DFT results

We ran r²SCAN on K$_2$ZnCr$_2$O$_8$·2H$_2$O (C2/c, no. 15) and found that its elastic constant C$_{46}$ is -7.0 GPa.
When Cr$_3$InMg$_2$S$_8$ (R$\bar{3}$m, no. 166) is calculated with r²SCAN, the average second-order on-site IFC of Mg atoms is 107 N/m, the average second-order on-site IFC of In atoms is 145 N/m, the average second-order on-site IFC of Cr atoms is 183 N/m and the average second-order on-site IFC of S atoms is 140 N/m.
When the β-Al$_{0.25}$Ga$_{1.75}$O$_3$/β-Ga$_2$O$_3$ heterojunction on β-AlIn$_{0.25}$Ga$_{0.75}$O$_3$(010) is calculated with a dielectric-dependent hybrid + spin-orbit coupling, the CBM of β-Ga$_2$O$_3$ relative to β-Al$_{0.25}$Ga$_{1.75}$O$_3$ is -0.235 eV, the calculated E$_g$(β-Al$_{0.25}$Ga$_{1.75}$O$_3$) is 5.318 eV and the calculated E$_g$(β-Ga$_2$O$_3$) is 5.113 eV.
When Al$_3$Mn$_2$Os (P4/mmm, no. 123) is calculated with MACE-MPA-0 (machine-learned potential), the frequency of the lowest Γ-point optical mode (negative values denote imaginary frequencies) is 106.7 cm^-1.
We ran r²SCAN on HfZr4Zn (P4/mmm) (-1.5% biaxial strain in the (100) plane) and found that its calculated bandgap is 0.0 eV.
We ran r²SCAN on Co$_2$La$_2$Mg (P4/mbm, no. 127) and found that its electric field gradient V$_{zz}$ at La is 4.32 ×10²¹ V/m², its EFG asymmetry parameter η at the La site is 0.80, its magnitude of the La quadrupole coupling constant is 21.5 MHz, its highest zero-field quadrupole resonance frequency of the La nuclei is 4.30 MHz, its electric field gradient V$_{zz}$ at Mg is 0.65 ×10²¹ V/m² and its EFG asymmetry parameter η at the Mg site is 0.00.
When a nitrogen atom occupying a sulfur lattice site in Ga$_2$S$_2$Te (Cc, no. 9) (Wyckoff site 4a, x = 0.03, y = 0.41, z = 0.11) is calculated with HSE (remark: further charges may be stable), the acceptor level (0/1-) above E$_v$ is 0.15 eV and the acceptor level (0/1-) below E$_c$ is 2.38 eV.
We ran HSE on a fluorine atom occupying an oxygen lattice site next to a scandium atom occupying a zirconium lattice site in monoclinic O$_2$Zr and found that its E$_{bind}$ ((F$_{O}$–Sc$_{Zr}$)$^{1+}$ formed from F$_{O}^{1+}$ + Sc$_{Zr}^{0}$, > 0 is attractive) is 0.18 eV and its E$_{bind}$ ((F$_{O}$–Sc$_{Zr}$)$^{0}$ formed from F$_{O}^{1+}$ + Sc$_{Zr}^{1-}$, > 0 is attractive) is 0.47 eV.
When Al$_3$H$_6$KO$_{14}$S$_2$ (R$\bar{3}$m, no. 166) is calculated with r2SCANh, the θ$_{Debye}$ is 674 K.
When CoMnNiSb (F$\bar{4}$3m, no. 216) is calculated with r²SCAN, the ⟨V$_{Bader}$⟩(Mn) is 11.2 Å^3, the ⟨V$_{Bader}$⟩(Co) is 12.7 Å^3, the ⟨V$_{Bader}$⟩(Ni) is 12.8 Å^3 and the ⟨V$_{Bader}$⟩(Sb) is 18.9 Å^3.
When Ca$_3$Fr$_4$H$_{10}$ (I4/mmm, no. 139) is calculated with r²SCAN, the energy above the ground-state hull is 7 meV per atom, the crystallographic density D$_x$ is 4.58 g cm⁻³ and the spin-orbit-corrected formation energy per atom is -0.447 eV per atom.
When A15 IrV$_3$ is calculated with BLYP, the formation enthalpy is -0.5 eV per atom.
We ran r2SCAN with HSE06 band edges on a fluorine interstitial in F$_3$Y (P6$_3$/m, no. 176) (optimal growth conditions for forming the defect) and found that its midgap formation energy is 1.06 eV.
We ran r2SCAN+rVV10 with HSE06 band edges on a selenium vacancy in CaSeSrTe (R3m, no. 160) (optimal growth conditions for forming the defect) (remark: further charges may be stable) and found that its midgap formation energy is -0.09 eV.
When Ag$_5$Sc$_6$Sn (Immm, no. 71) is calculated with r²SCAN, the electric field gradient V$_{zz}$ at Sn is -1.56 ×10²¹ V/m² and the EFG asymmetry parameter η at the Sn site is 0.81.
When CuNi$_5$Pt$_2$ (I4/mmm, no. 139) is calculated with r²SCAN, the calculated bandgap is 0.0 eV.
We ran HSE on BaCaMg$_4$P$_4$ (Cmme, no. 67) and found that its calculated direct band gap is 1.533 eV.
We ran HSE on hydrogen in an interstitial position in ordered Hg$_{0.25}$Cd$_{0.75}$Te (P$\bar{4}$3m, no. 215) and found that its donor level (1+/0) above E$_v$ is 1.12 eV and its donor level (1+/0) below E$_c$ is 0.00 eV.
We ran r²SCAN on LiLa2OsO6 (P21/c) and found that its Li root mean square displacement (1D RMSD) at 0 K is 0.088 angstrom, its La root mean square displacement (1D RMSD) at 0 K is 0.035 angstrom, its Os root mean square displacement (1D RMSD) at 0 K is 0.027 angstrom and its O root mean square displacement (1D RMSD) at 0 K is 0.058 angstrom.
When Ca$_2$GaIn$_8$ (P4/mmm, no. 123) is calculated with r²SCAN, the plasma energy ħω_p is 5.49 eV, the square root of the mean-square Fermi velocity is 8.52 ×10⁵ m/s, the bulk resistivity × electron mean free path is 15.0 ×10⁻¹⁶ Ω m², the minimum plasma frequency is 4.93 eV, the ω$_p$,max is 5.75 eV and the ρ$_{0λ}$ along the best axis is 14.4 ×10⁻¹⁶ Ω m².
When CoGa$_6$Sr$_2$ (C2/m, no. 12) is calculated with r²SCAN, the formation enthalpy is -0.3 eV per atom.
We ran r2SCAN+U on Np$_3$O$_{10}$U$_2$ (P$\bar{1}$, no. 2) and found that its energy above the ground-state hull is 0.0 meV per atom and its crystallographic density D$_x$ is 11.01 g cm⁻³.
When Be$_2$Se$_2$Te$_5$Zn$_5$ (R3m, no. 160) is calculated with TASK, the calculated direct band gap is 2.224 eV.
We ran r²SCAN on PdRh$_2$Zn$_3$Zr$_3$ (P$\bar{6}$2m, no. 189) and found that its interband ε$_2$ averaged over 800–2500 nm is 47.
When B$_2$MgO$_6$Si (R$\bar{3}$, no. 148) (calculated at 300 K) is calculated with r²SCAN, the median mean free path of heat carriers is 37 nm, the median heat-carrier speed is 5.8 km s⁻¹ and the median lifetime of heat-carrying phonons is 6.1 ps.
When In vacancy in BaIn2Se4 (Fddd) (site 32h at 0.09 0.3 0.25, in the growth that favours it most) is calculated with r2SCAN+rVV10 with HSE06 band edges, the defect formation energy ΔH$_D$,q (q = +2, E$_F$ = E$_V$) is 0.84 eV, the defect formation energy ΔH$_D$,q (q = +1, E$_F$ = E$_V$) is 1.06 eV, the defect formation energy ΔH$_D$,q (q = 0, E$_F$ = E$_V$) is 2.56 eV, the defect formation energy ΔH$_D$,q (q = -1, E$_F$ = E$_V$) is 3.50 eV, the defect formation energy ΔH$_D$,q (q = -2, E$_F$ = E$_V$) is 5.00 eV and the defect formation energy ΔH$_D$,q (q = -3, E$_F$ = E$_V$) is 7.02 eV.
We ran SCAN+rVV10 on an isolated sheet of ordered SnSe$_{0.75}$Te$_{0.25}$ (+1.5% in-plane biaxial strain) and found that its directional harmonic mean hole mass ⟨1/m$_h$*⟩⁻¹ is 0.238 m₀.
We ran r2SCAN+U on RbMnO2 (P-1) and found that its formation enthalpy is -1.9 eV per atom.
We ran r²SCAN on Ir$_4$PtRh$_4$ (I4/mmm, no. 139) and found that its ε$_2$^inter(0.5 eV) is 186, its ε$_2$^inter(0.75 eV) is 97, its ε$_2$^inter(1 eV) is 65, its ε$_2$^inter(1.25 eV) is 53, its ε$_2$^inter(1.5 eV) is 46 and its ε$_2$^inter(2 eV) is 35.
We ran r²SCAN on CaNi$_2$Pt (R$\bar{3}$m, no. 166) and found that its electric field gradient V$_{zz}$ at Ni is -1.58 ×10²¹ V/m², its magnitude of the Ni quadrupole coupling constant is 6.20 MHz and its highest zero-field quadrupole resonance frequency of the Ni nuclei is 3.12 MHz.
When AsBa$_4$BiCl$_2$ (P2/m, no. 10) is calculated with r2SCAN+rVV10, the energy above the ground-state hull is 62 meV per atom, the cohesive energy is 4.06 eV per atom, the crystallographic density D$_x$ is 4.95 g cm⁻³ and the spin-orbit-corrected formation energy per atom is -1.918 eV per atom.
When hydrogen in an interstitial position in S$_3$Sc$_2$ (P$\bar{1}$, no. 2) is calculated with HSE, the transition level (1+/1-) above E$_v$ is 1.94 eV and the transition level (1+/1-) below E$_c$ is 0.29 eV.